Simulation summary

SrPdP (#109) by DFT-r2SCAN -> electric field gradient Vzz at Sr -1.24 ×10²¹ V/m², (Vxx − Vyy)/Vzz at the Sr site 0.08, magnitude of CQ(Sr) 9.17 MHz, highest NQR transition frequency for Sr 1.53 MHz, electric field gradient Vzz at P -2.84 ×10²¹ V/m², (Vxx − Vyy)/Vzz at the P site 0.41
In5AtBr4 (#12) by r²SCAN+rVV10 -> electric field gradient Vzz at At -42.9 ×10²¹ V/m², (Vxx − Vyy)/Vzz at the At site 0.65
RbAg2AsSe4 (#23) by r²SCAN+rVV10 -> electric field gradient Vzz at Rb -0.45 ×10²¹ V/m², (Vxx − Vyy)/Vzz at the Rb site 0.79, magnitude of CQ(Rb) 1.45 MHz, highest NQR transition frequency for Rb 0.797 MHz, electric field gradient Vzz at Ag -13.8 ×10²¹ V/m², (Vxx − Vyy)/Vzz at the Ag site 0.17
Ba2PuO2(PO4)2 (#12) by r²SCAN+U -> electric field gradient Vzz at Ba 8.45 ×10²¹ V/m², (Vxx − Vyy)/Vzz at the Ba site 0.25, magnitude of CQ(Ba) 48.2 MHz, highest NQR transition frequency for Ba 24.4 MHz, electric field gradient Vzz at P -2.58 ×10²¹ V/m², (Vxx − Vyy)/Vzz at the P site 0.84
Tl2Zn3Cl8 (C2/m) by r²SCAN+rVV10 -> electric field gradient Vzz at Tl -5.70 ×10²¹ V/m², (Vxx − Vyy)/Vzz at the Tl site 0.45
La2Pt4Zn3Ge (#115) by DFT-r2SCAN -> electric field gradient Vzz at La 2.16 ×10²¹ V/m², magnitude of CQ(La) 10.8 MHz, highest NQR transition frequency for La 2.30 MHz, electric field gradient Vzz at Ge -0.78 ×10²¹ V/m², (Vxx − Vyy)/Vzz at the Ge site 0.00
MgIrTaO6 (P42nm) by DFT-r2SCAN -> electric field gradient Vzz at Mg -1.03 ×10²¹ V/m², (Vxx − Vyy)/Vzz at the Mg site 0.75, magnitude of CQ(Mg) 4.95 MHz, highest NQR transition frequency for Mg 1.37 MHz, electric field gradient Vzz at Ta 15.1 ×10²¹ V/m²
SrLaIn6 (#25) by DFT-r2SCAN -> electric field gradient Vzz at Sr 1.32 ×10²¹ V/m², (Vxx − Vyy)/Vzz at the Sr site 0.04, magnitude of CQ(Sr) 9.75 MHz, highest NQR transition frequency for Sr 1.62 MHz, electric field gradient Vzz at La -1.74 ×10²¹ V/m², (Vxx − Vyy)/Vzz at the La site 0.05
CdCr2(P2O7)2 (#2) by r²SCAN+U -> electric field gradient Vzz at Cd 11.7 ×10²¹ V/m², (Vxx − Vyy)/Vzz at the Cd site 0.98
HfTi2Mo (#71) by DFT-r2SCAN -> electric field gradient Vzz at Hf -12.9 ×10²¹ V/m², (Vxx − Vyy)/Vzz at the Hf site 0.49, magnitude of CQ(Hf) 1050 MHz, highest NQR transition frequency for Hf 219 MHz, electric field gradient Vzz at Ti 2.52 ×10²¹ V/m², (Vxx − Vyy)/Vzz at the Ti site 0.48
MgCdTe2 (#38) by r²SCAN+rVV10 -> electric field gradient Vzz at Cd 1.97 ×10²¹ V/m², (Vxx − Vyy)/Vzz at the Cd site 0.17
La3AlO6 (Cmc21) by DFT-r2SCAN -> electric field gradient Vzz at Al -1.22 ×10²¹ V/m², (Vxx − Vyy)/Vzz at the Al site 0.65, magnitude of CQ(Al) 4.31 MHz, highest NQR transition frequency for Al 1.21 MHz
MnFeCo14 (#65) by DFT-r2SCAN -> electric field gradient Vzz at Mn -0.57 ×10²¹ V/m², (Vxx − Vyy)/Vzz at the Mn site 0.20, magnitude of CQ(Mn) 4.51 MHz, highest NQR transition frequency for Mn 1.34 MHz, electric field gradient Vzz at Fe -1.82 ×10²¹ V/m², (Vxx − Vyy)/Vzz at the Fe site 0.41
Ir2In2Ga (Immm) by DFT-r2SCAN -> electric field gradient Vzz at In -7.93 ×10²¹ V/m², (Vxx − Vyy)/Vzz at the In site 0.57, magnitude of CQ(In) 148 MHz, highest NQR transition frequency for In 24.0 MHz, electric field gradient Vzz at Ga 20.4 ×10²¹ V/m², (Vxx − Vyy)/Vzz at the Ga site 0.53
Ni2RuZnN (#123) by DFT-r2SCAN -> electric field gradient Vzz at N -2.75 ×10²¹ V/m², (Vxx − Vyy)/Vzz at the N site 0.00, magnitude of CQ(N) 1.36 MHz, highest NQR transition frequency for N 1.02 MHz
Ag4SbSe5 (I4/m) by DFT-r2SCAN -> electric field gradient Vzz at Ag 1.64 ×10²¹ V/m², (Vxx − Vyy)/Vzz at the Ag site 0.15, electric field gradient Vzz at Sb 4.94 ×10²¹ V/m², (Vxx − Vyy)/Vzz at the Sb site 0.00, magnitude of CQ(Sb) 64.8 MHz, highest NQR transition frequency for Sb 19.5 MHz